Computed values

Task: estimate the r2SCAN meta-GGA result for BiGaSeO6 (P-31c).
Answer: average on-site force constant of Bi 141 N/m, average on-site force constant of Ga 299 N/m, average on-site force constant of Se 626 N/m and average on-site force constant of O 225 N/m